DFT results

compound & symmetry & functional & surface ionization energy [eV] \\
\hline
Ba$_{3}$LaMo$_{3}$O$_{12}$ (001) surface & No. 2 & r²SCAN+U & 2.98 \\